First-principles data

Ba₄ZrO₆ (space group R-3c, rhombohedral) by r²SCAN0 → total magnetic moment 0.00 μB per formula unit
LiTi₂S₄ (space group P3m1, trigonal) by vdW-DF-cx → total magnetization per formula unit 0.00 μ_B